- Cr4La11N20Th in P4: GGA-PBEsol net magnetisation 0.00 μB per formula unit